Simulation summary

a learned potential, harmonic, at constant volume, without any electrons' part, on a structure that the potential relaxed and DFT didn't predicts that GeReS3 (P21/c) (element: Ge) has a MLIP harmonic C<sub>V</sub>(298 K) of 109.0 J/(mol K).
DFT (r2SCAN) gives Am<sub>2</sub>ClF<sub>6</sub> (C2/m) an energy above the convex hull of 89 meV per atom, a crystal binding energy relative to isolated atoms of 4.75 eV/atom, a Fermi-level density of states of 0.50 per eV per atom, an unrenormalized Sommerfeld coefficient γ<sub>0</sub> of 10.53 mJ/(mol K²), a theoretical density of 7.72 g/cm^3 and a formation energy with SOC of -3.570 eV/atom.
r2SCAN+rVV10, harmonic, at constant volume predicts that defect chalcopyrite CdIn2Te4 (I-4) has a lattice specific heat at 298 K in the harmonic approximation (r2SCAN) of 170.1 J/(mol K).
r2SCAN+rVV10 gives LaOI (P4/nmm) a constant-volume heat capacity at 50 K of 27.0 J/(mol K), a constant-volume heat capacity at 100 K of 45.3 J/(mol K), a constant-volume heat capacity at 200 K of 61.5 J/(mol K), a constant-volume heat capacity at 298 K of 67.8 J/(mol K), a constant-volume heat capacity at 600 K of 72.9 J/(mol K) and a constant-volume heat capacity at 1000 K of 74.1 J/(mol K).
PBEsol+DMFT predicts that TaWMo<sub>4</sub> (Cmmm) has a Sommerfeld coefficient γ of 7.410 mJ/(mol K²).
DFT (r2SCAN) gives LuAgSn (P6<sub>3</sub>mc) an energy above the convex hull of 0.0 meV per atom, a crystal binding energy relative to isolated atoms of 4.03 eV/atom, a Fermi-level density of states of 0.13 per eV per atom, an unrenormalized Sommerfeld coefficient γ<sub>0</sub> of 0.93 mJ/(mol K²), a theoretical density of 9.76 g/cm^3 and a formation energy with SOC of -0.548 eV/atom.
DFT (r2SCAN) gives La<sub>2</sub>YFeSn (P4/mmm) an energy above the convex hull of 185 meV per atom, a crystal binding energy relative to isolated atoms of 4.26 eV/atom, a Fermi-level density of states of 0.56 per eV per atom, an unrenormalized Sommerfeld coefficient γ<sub>0</sub> of 6.65 mJ/(mol K²), a theoretical density of 6.52 g/cm^3 and a formation energy with SOC of -0.277 eV/atom.
DFT (r2SCAN) gives LuRu<sub>2</sub>Si<sub>2</sub> (I4/mmm) an energy above the convex hull of 0.0 meV per atom, a crystal binding energy relative to isolated atoms of 6.18 eV/atom, a Fermi-level density of states of 0.43 per eV per atom, an unrenormalized Sommerfeld coefficient γ<sub>0</sub> of 5.10 mJ/(mol K²) and a theoretical density of 8.93 g/cm^3.